r²SCAN run on Ca4CdMgSb4 (Cm, No. 8) finished: volume = 30 A^3/atom
r2SCAN+rVV10 run on CeCl6Pb (P-31c, No. 163) finished: volume = 30 A^3/atom
r²SCAN run on U2SiB (Pmn21) finished: volume = 17 A^3/atom
r²SCAN run on CrGe (Pnma), no spin finished: volume = 14 A^3/atom